DFT results

compound	space group	functional	result
TlLi2BiCl6	R-3	r2SCAN	cell volume V (hexagonal axes, Z = 3) 870.7 Å³; volume per atom 29.02 Å³
Au1 Cu1 Fe1 Pt1	#119	vdW-DF2	unit cell volume 128.4 Å³; number of atoms in the cell 8
O9 Ru2 Sr2	#2	r2SCAN	unit cell volume 398.8 Å³; number of formula units Z 2
Cu1 Rb1 S3 U1	#63	r2SCAN	cell volume V (24 atoms) 606.5 Å³; volume per atom 25.27 Å³